Compound & Symmetry & Functional & N$_V$ (300 K) [cm⁻³] & Separation of the two highest valence bands in the VBM spin channel [eV] & Absolute energy difference between the majority- and minority-spin VBMs [eV] \\
\hline
Cs2RbRuF6 & Fm-3m & r2SCAN & 2.8e+21 & 0.00 & 0.38 \\
henmilite Ca$_2$Cu[B(OH)$_4$]$_2$(OH)$_4$ & P$\bar{1}$ & r2SCAN & 3.2e+20 & 0.01 & 1.02 \\